First-principles data

Compound; Symmetry; Case; Method; Remark; Result; observed
LiNbxTa1−xO3 (x = 0.875); R3c; disordered solid solution; r²SCAN; -; "mixing energy 0.5 meV/atom; interaction parameter 0.025 eV per shared site; density 4.99 g/cm³; volume above Vegard's law 0.0 %"; -
CsGdMnSe3; Cmcm; neutral Cs vacancy, periodic cell with 36 atoms; B3PW91; not the ground state; "calculated widest gap near the Fermi level 1.606 eV; net spin moment of the cell 71 μB; largest spin moment on one atom 6.889 μB"; -
La3Sb2Se; Fddd; -; r²SCAN+rVV10; -; formation energy -1.8 eV/atom; -
C14H18Ag2I4N2; P-1; -; r²SCAN+rVV10; -; "mean Bader basin volume (Ag) 23.4 Å³; mean Bader basin volume (C) 10.1 Å³; mean Bader basin volume (N) 11.3 Å³; mean Bader basin volume (H) 6.1 Å³; mean Bader basin volume (I) 49.1 Å³"; -
Ag3GeF9; C2/c; -; r²SCAN; -; "elastic constant (C11) 94.4 GPa; elastic constant (C12) 23.7 GPa; elastic constant (C13) 25.0 GPa; elastic constant (C22) 35.4 GPa; elastic constant (C23) 26.1 GPa; elastic constant (C33) 72.6 GPa"; -
Hf2S3Se; Pm; -; RPA@r²SCAN; -; formation energy -1.7 eV/atom; -
Ba2SnIr3O12; C2; 193Ir Mössbauer parameters; r²SCAN; -; mean isomer shift against Ir metal 0.34 mm/s; -
ZnSc5Se4; I4/m; -; r²SCAN; -; "mean Bader basin volume (Zn) 28.8 Å³; mean Bader basin volume (Sc) 11.7 Å³; mean Bader basin volume (Se) 29.2 Å³"; -
NpAs2; P4/nmm; -; r²SCAN; -; band centre from the Fermi level (filled shells, As 4p) -2.40 eV; -
KAs4O6At; P6/mmm; -; r²SCAN+rVV10; -; volume 18 Å³/atom; -
Ba2ZnBiAs; P21/m; at 300 K; r²SCAN+rVV10; -; "frequency below which heat is carried in 100 nm grains (50%) 36 cm-1; frequency below which heat is carried in 100 nm grains (90%) 79 cm-1"; -
Rb2MgVF6; Fm-3m; -; r²SCAN+U; -; "nearest neighbours (Mg–F) 2.01 Å; nearest neighbours (V–F) 2.11 Å; nearest neighbours (Rb–F) 2.91 Å"; -
NiAuSn; I4/mmm; ε_[100] = +0.75%, uniaxial; LDA; -; volume 17 Å³/atom; -
AgCu2TaSe4; P-42m; -; r²SCAN+rVV10; without LO-TO splitting; highest zone-center phonon frequency 271 cm-1; -
Ba4Pt9In13; P-6m2; -; r²SCAN; -; resistivity times mean free path along worst axis 58.4 ×10⁻¹⁶ Ω m²; -
Tl3Ba2PaO6; C2/m; -; r²SCAN; -; "hole mass (along b) 0.92 m_e; hole mass (at 6° from the normal to the ab plane) 1.0 m_e; hole mass (at 6° from a) 2.9 m_e"; -
InCrBr7; P63/mmc; -; r²SCAN+U+rVV10; -; "density 4.24 g/cm³; energy above competing phases 330 meV/atom; states at Fermi level 0.42 per eV per atom"; -
MgZr4Co2In4; P2/m; -; r²SCAN; -; "resistivity times mean free path along worst axis 43.3 ×10⁻¹⁶ Ω m²; spin polarisation of current 3 %"; -
K3Tl3SrI8; R-3m; -; r²SCAN+rVV10; -; "field gradient Vzz (K) 0.31 ×10²¹ V/m²; field gradient's asymmetry (K) 0.56; quadrupole coupling size (K) 0.448 MHz; highest NQR line (K) 0.235 MHz; field gradient Vzz (Tl) 1.82 ×10²¹ V/m²; field gradient's asymmetry (Tl) 0.93"; -
MgBeSn2As4; I-42m; -; HSE06 with spin-orbit coupling; -; calculated band gap 0.7 eV; -
IrSF; R3m; -; r²SCAN+rVV10; -; "gap slope with pressure -81.9 meV/GPa; calculated gap slope with log volume 3.63 eV; calculated least direct gap slope with log volume 0.22 eV; hydrostatic bulk modulus 44.3 GPa"; -
Ni2AgIn2; -; (0001)-oriented slab, around 10 Å in thickness, indices relative to the ordered structure's axes, outermost In exchanged for Al; r²SCAN; -; calculated band gap 0.0 eV; -
CaAgP(10-10)/Li2CeP2(0001) interface; -; -; r²SCAN+rVV10; -; "work of separation 1.26 J/m²; shortest distance across 2.73 Å; interface dipole 0.973 eV"; -
Pr2O2Te; I4/mmm; -; r²SCAN; -; "electron density of states mass 6.6 m_e; effective density of conduction states at 300 K 4.3e+20 per cm³; distance to the next conduction band 1.14 eV; hole mass 0.53 m_e; hole density of states mass 2.8 m_e; effective density of valence states at 300 K 1.1e+20 per cm³"; -
PrRuSi2; P21/m; -; r²SCAN; -; "permittivity at 633 nm (ε1) 6.8; permittivity at 633 nm (ε2) 14"; -
LiAlVF6; P-31c; -; r²SCAN+U shifted to the HSE06 gap; -; "onset of direct absorption at 1 per μm 6.32 eV; calculated onset above band gap 1.58 eV; onset of direct absorption at 10 per μm 9.90 eV; direct absorption at 589 nm 0.00 per μm; efficiency of an ideal solar cell 0.5 μm thick by direct absorption 0.0 %"; -
a-Ta0.75Ti0.25O2.38; -; -; r²SCAN+rVV10; a learned potential made the glass; "Cahill-Pohl minimum thermal conductivity at 300 K 0.82 W/(m K); Cahill-Pohl minimum thermal conductivity at high temperature 0.89 W/(m K); longitudinal speed of sound 4.35 km/s; transverse speed of sound 2.34 km/s"; -
K2EuSiSe5; P21/c; -; HSE06; -; calculated least direct gap 1.95 eV; band gap 2.0 eV (monoclinic)
Fe3InSn2; P6/mmm; external pressure of 4 GPa; PBEsol; -; volume 17 Å³/atom; -
rhombohedral Sb2Te3; -; -; HSE06 with spin–orbit coupling; -; "undoped conductivity over relaxation time (600 K) 1.1 ×10¹⁸ per Ω m s; undoped conductivity over relaxation time (900 K) 3.1 ×10¹⁸ per Ω m s"; -
TiO2; I41/amd; Li migration by the interstitial mechanism, anatase, charge +1; r²SCAN; -; migration barrier (in all three dimensions) 0.56 eV; -
In2(CN2)3; R-3c; valence-band holes; r²SCAN with spin–orbit coupling; -; "Seebeck coefficient at 300 K (doping 1e+18 per cm³) 721 μV/K; Seebeck coefficient at 300 K (doping 1e+19 per cm³) 522 μV/K; Seebeck coefficient at 300 K (doping 1e+20 per cm³) 324 μV/K; Seebeck coefficient at 300 K (doping 1e+21 per cm³) 134 μV/K"; -